Computed values

compound, symmetry, theory, result
GeLaSeY, "R3m, No. 160", r²SCAN+rVV10, plasma frequency 1.69 eV; root-mean-square Fermi velocity 4.61 ×10⁵ m/s; ρ0 × λ 84.0 ×10⁻¹⁶ Ω m²; minimum plasma energy ħω_p 1.52 eV; Drude plasma energy (maximum over directions) 1.76 eV; product of bulk resistivity and mean free path (ρ0λ) along the optimal axis 77.2 ×10⁻¹⁶ Ω m²
CaZn₂Zr, "P4/mmm, No. 123", DFT-r2SCAN, plasma frequency 3.76 eV; root-mean-square Fermi velocity 5.33 ×10⁵ m/s; ρ0 × λ 18.8 ×10⁻¹⁶ Ω m²; minimum plasma energy ħω_p 2.35 eV; Drude plasma energy (maximum over directions) 4.30 eV; product of bulk resistivity and mean free path (ρ0λ) along the optimal axis 14.7 ×10⁻¹⁶ Ω m²
Ca₂CuPt, "P2₁/m, No. 11", DFT-r2SCAN, plasma frequency 3.84 eV; root-mean-square Fermi velocity 6.22 ×10⁵ m/s; ρ0 × λ 22.3 ×10⁻¹⁶ Ω m²; minimum plasma energy ħω_p 2.90 eV; Drude plasma energy (maximum over directions) 4.60 eV; product of bulk resistivity and mean free path (ρ0λ) along the optimal axis 15.7 ×10⁻¹⁶ Ω m²
Co₁₃Ni₃, "Amm2, No. 38", DFT-r2SCAN, plasma frequency 6.27 eV; root-mean-square Fermi velocity 4.72 ×10⁵ m/s; ρ0 × λ 8.62 ×10⁻¹⁶ Ω m²; minimum plasma energy ħω_p 6.16 eV; Drude plasma energy (maximum over directions) 6.34 eV; product of bulk resistivity and mean free path (ρ0λ) along the optimal axis 6.92 ×10⁻¹⁶ Ω m²
NiPtTa, "Ama2, No. 40", DFT-r2SCAN, plasma frequency 3.90 eV; root-mean-square Fermi velocity 4.71 ×10⁵ m/s; ρ0 × λ 16.0 ×10⁻¹⁶ Ω m²; minimum plasma energy ħω_p 3.59 eV; Drude plasma energy (maximum over directions) 4.09 eV; product of bulk resistivity and mean free path (ρ0λ) along the optimal axis 14.4 ×10⁻¹⁶ Ω m²
BGa₃Ta₅, "P6₃/mcm, No. 193", DFT-r2SCAN, plasma frequency 2.68 eV; root-mean-square Fermi velocity 4.15 ×10⁵ m/s; ρ0 × λ 29.4 ×10⁻¹⁶ Ω m²; minimum plasma energy ħω_p 2.44 eV; Drude plasma energy (maximum over directions) 3.11 eV; product of bulk resistivity and mean free path (ρ0λ) along the optimal axis 22.5 ×10⁻¹⁶ Ω m²
MoW₈, "I4/mmm, No. 139", DFT-r2SCAN, plasma frequency 7.20 eV; root-mean-square Fermi velocity 9.05 ×10⁵ m/s; ρ0 × λ 9.15 ×10⁻¹⁶ Ω m²; minimum plasma energy ħω_p 7.16 eV; Drude plasma energy (maximum over directions) 7.28 eV; product of bulk resistivity and mean free path (ρ0λ) along the optimal axis 8.91 ×10⁻¹⁶ Ω m²
SrSbS3, Pnma, DFT-r2SCAN, plasma frequency 2.15 eV; root-mean-square Fermi velocity 4.05 ×10⁵ m/s; ρ0 × λ 45.8 ×10⁻¹⁶ Ω m²; minimum plasma energy ħω_p 1.40 eV; Drude plasma energy (maximum over directions) 2.61 eV; product of bulk resistivity and mean free path (ρ0λ) along the optimal axis 31.8 ×10⁻¹⁶ Ω m²
HoRhZn, Pnma, DFT-r2SCAN, plasma frequency 4.02 eV; root-mean-square Fermi velocity 5.02 ×10⁵ m/s; ρ0 × λ 16.4 ×10⁻¹⁶ Ω m²; minimum plasma energy ħω_p 3.08 eV; Drude plasma energy (maximum over directions) 4.63 eV; product of bulk resistivity and mean free path (ρ0λ) along the optimal axis 11.9 ×10⁻¹⁶ Ω m²
Ca₉N₂Sb₃, "P3̄m1, No. 164", r²SCAN+rVV10, plasma frequency 2.21 eV; root-mean-square Fermi velocity 4.76 ×10⁵ m/s; ρ0 × λ 50.6 ×10⁻¹⁶ Ω m²; minimum plasma energy ħω_p 2.02 eV; Drude plasma energy (maximum over directions) 2.30 eV; product of bulk resistivity and mean free path (ρ0λ) along the optimal axis 47.3 ×10⁻¹⁶ Ω m²
BaYPd2Ga2, P-3m1, DFT-r2SCAN, plasma frequency 4.25 eV; root-mean-square Fermi velocity 4.97 ×10⁵ m/s; ρ0 × λ 15.0 ×10⁻¹⁶ Ω m²; minimum plasma energy ħω_p 2.28 eV; Drude plasma energy (maximum over directions) 4.95 eV; product of bulk resistivity and mean free path (ρ0λ) along the optimal axis 11.7 ×10⁻¹⁶ Ω m²
AuIn₃La₃, "C2/m, No. 12", DFT-r2SCAN, plasma frequency 1.92 eV; root-mean-square Fermi velocity 2.58 ×10⁵ m/s; ρ0 × λ 37.9 ×10⁻¹⁶ Ω m²; minimum plasma energy ħω_p 1.41 eV; Drude plasma energy (maximum over directions) 2.45 eV; product of bulk resistivity and mean free path (ρ0λ) along the optimal axis 25.6 ×10⁻¹⁶ Ω m²
Cd₂GaPd, "P6₃/mmc, No. 194", DFT-r2SCAN, plasma frequency 6.27 eV; root-mean-square Fermi velocity 10.8 ×10⁵ m/s; ρ0 × λ 14.3 ×10⁻¹⁶ Ω m²; minimum plasma energy ħω_p 3.80 eV; Drude plasma energy (maximum over directions) 7.19 eV; product of bulk resistivity and mean free path (ρ0λ) along the optimal axis 11.3 ×10⁻¹⁶ Ω m²
AlTc₄Ti, "Cmmm, No. 65", DFT-r2SCAN, plasma frequency 3.32 eV; root-mean-square Fermi velocity 3.99 ×10⁵ m/s; ρ0 × λ 18.9 ×10⁻¹⁶ Ω m²; minimum plasma energy ħω_p 3.24 eV; Drude plasma energy (maximum over directions) 3.43 eV; product of bulk resistivity and mean free path (ρ0λ) along the optimal axis 17.6 ×10⁻¹⁶ Ω m²
LaP₂Rh₅, "Immm, No. 71", DFT-r2SCAN, plasma frequency 3.61 eV; root-mean-square Fermi velocity 3.64 ×10⁵ m/s; ρ0 × λ 15.4 ×10⁻¹⁶ Ω m²; minimum plasma energy ħω_p 3.09 eV; Drude plasma energy (maximum over directions) 4.18 eV; product of bulk resistivity and mean free path (ρ0λ) along the optimal axis 11.4 ×10⁻¹⁶ Ω m²
P₅Yb, "P2₁, No. 4", DFT-r2SCAN, plasma frequency 0.42 eV; root-mean-square Fermi velocity 0.70 ×10⁵ m/s; ρ0 × λ 242 ×10⁻¹⁶ Ω m²; minimum plasma energy ħω_p 0.33 eV; Drude plasma energy (maximum over directions) 0.55 eV; product of bulk resistivity and mean free path (ρ0λ) along the optimal axis 160 ×10⁻¹⁶ Ω m²
CaAg4Ga, F-43m, DFT-r2SCAN, plasma frequency 5.48 eV; root-mean-square Fermi velocity 7.21 ×10⁵ m/s; ρ0 × λ 12.7 ×10⁻¹⁶ Ω m²
C₂Cr₃Ga, "P6₃/mmc, No. 194", DFT-r2SCAN, plasma frequency 3.30 eV; root-mean-square Fermi velocity 2.95 ×10⁵ m/s; ρ0 × λ 15.9 ×10⁻¹⁶ Ω m²; minimum plasma energy ħω_p 2.42 eV; Drude plasma energy (maximum over directions) 3.66 eV; product of bulk resistivity and mean free path (ρ0λ) along the optimal axis 12.8 ×10⁻¹⁶ Ω m²
Rb3CdPb4, Pmmn, DFT-r2SCAN, plasma frequency 2.28 eV; root-mean-square Fermi velocity 5.14 ×10⁵ m/s; ρ0 × λ 55.1 ×10⁻¹⁶ Ω m²; minimum plasma energy ħω_p 0.70 eV; Drude plasma energy (maximum over directions) 3.18 eV; product of bulk resistivity and mean free path (ρ0λ) along the optimal axis 36.0 ×10⁻¹⁶ Ω m²
SrCaLa2Ni, P4/mmm, DFT-r2SCAN, plasma frequency 2.82 eV; root-mean-square Fermi velocity 3.40 ×10⁵ m/s; ρ0 × λ 22.4 ×10⁻¹⁶ Ω m²; minimum plasma energy ħω_p 2.74 eV; Drude plasma energy (maximum over directions) 2.86 eV; product of bulk resistivity and mean free path (ρ0λ) along the optimal axis 21.4 ×10⁻¹⁶ Ω m²
PdPt₂Te₂, "P1̄, No. 2", DFT-r2SCAN, plasma frequency 3.81 eV; root-mean-square Fermi velocity 5.43 ×10⁵ m/s; ρ0 × λ 19.5 ×10⁻¹⁶ Ω m²; minimum plasma energy ħω_p 3.63 eV; Drude plasma energy (maximum over directions) 3.97 eV; product of bulk resistivity and mean free path (ρ0λ) along the optimal axis 18.2 ×10⁻¹⁶ Ω m²
Ag₃Ca₂Ge₂, "C2/m, No. 12", DFT-r2SCAN, plasma frequency 3.41 eV; root-mean-square Fermi velocity 5.81 ×10⁵ m/s; ρ0 × λ 26.7 ×10⁻¹⁶ Ω m²; minimum plasma energy ħω_p 2.30 eV; Drude plasma energy (maximum over directions) 3.87 eV; product of bulk resistivity and mean free path (ρ0λ) along the optimal axis 20.5 ×10⁻¹⁶ Ω m²
Ba₂InNZn, "P2₁/m, No. 11", r²SCAN+rVV10, plasma frequency 2.55 eV; root-mean-square Fermi velocity 3.98 ×10⁵ m/s; ρ0 × λ 34.7 ×10⁻¹⁶ Ω m²; minimum plasma energy ħω_p 1.23 eV; Drude plasma energy (maximum over directions) 3.90 eV; product of bulk resistivity and mean free path (ρ0λ) along the optimal axis 17.2 ×10⁻¹⁶ Ω m²
S₄Sc₃, "Cmmm, No. 65", DFT-r2SCAN, plasma frequency 3.70 eV; root-mean-square Fermi velocity 6.40 ×10⁵ m/s; ρ0 × λ 23.3 ×10⁻¹⁶ Ω m²; minimum plasma energy ħω_p 3.27 eV; Drude plasma energy (maximum over directions) 3.95 eV; product of bulk resistivity and mean free path (ρ0λ) along the optimal axis 21.3 ×10⁻¹⁶ Ω m²